Calculated properties

GGA-PBEsol run on Pb2SrS3 [P-3m1] (remark: without LO-TO splitting) finished: ω_max(Γ) = 244 cm⁻¹
r²SCAN run on Mg5NiRh4 [P4/mmm] finished: shortest Mg–Rh distance = 2.64 Å, shortest Mg–Ni distance = 2.65 Å
r²SCAN run on LaIrAs [P63/mmc] finished: volume per atom = 22.2 Å³ per atom
HSE06 + SOC run on MgSnN2 [I-42d], conduction electrons finished: thermopower at 900 K for a doping level of 1e+18 cm⁻³ = -427 μV K⁻¹, thermopower at 900 K for a doping level of 1e+19 cm⁻³ = -236 μV K⁻¹, thermopower at 900 K for a doping level of 1e+20 cm⁻³ = -86 μV K⁻¹
r²SCAN run on EuHg2 [P6/mmm] finished: average DOS within approximately ±0.4 eV of the Fermi level = 1.848 states/eV per atom, spin polarization P close to the Fermi level = 72.04 %, largest atomic spin magnetic moment = 6.527 μ_B
r²SCAN run on Mg2RhIrSn4 [Amm2] finished: Fermi-level density of states = 0.30 per eV per atom
r2SCAN + SOC run on RbAg3Cd(CN)6 [P312] finished: valence-band spin splitting Δv = 0.00 meV, SOC-induced conduction-band spin splitting = 0.00 meV
HSEsol run on Ga2AlAs3 [C2] finished: high-frequency dielectric constant ε∞ = 9.80, frequency of the lowest Γ-point optical mode = 68 cm⁻¹, maximum phonon frequency ω_max at Γ (with NAC) = 382 cm⁻¹
r²SCAN run on orthorhombic KMgCl3 finished: 11 component of the elastic stiffness tensor in Voigt notation = 57.7 GPa, 12 component of the elastic stiffness tensor in Voigt notation = 25.0 GPa, 13 component of the elastic stiffness tensor in Voigt notation = 23.8 GPa, 22 component of the elastic stiffness tensor in Voigt notation = 57.2 GPa, 23 component of the elastic stiffness tensor in Voigt notation = 26.4 GPa, 33 component of the elastic stiffness tensor in Voigt notation = 51.8 GPa
r²SCAN run on Ho2Ni3Si5 [Ibam] finished: compression modulus = 147 GPa
r2SCAN+rVV10 run on In3SnSe4 [I4/mmm] finished: interband contribution to ε2 at 0.5 eV = 25, interband contribution to ε2 at 0.75 eV = 14, interband contribution to ε2 at 1 eV = 21, interband contribution to ε2 at 1.25 eV = 11, interband contribution to ε2 at 1.5 eV = 6.2, interband contribution to ε2 at 2 eV = 6.4
r2SCAN+rVV10 run on In2SnSe [I-42d], at a temperature of 300 K finished: cubic-to-harmonic force ratio in percent at classical thermal displacements = 21, percentage share of four-phonon interactions in the scattering of heat-conducting phonons = 20, percent of lattice heat conduction due to interband phonon tunneling = 3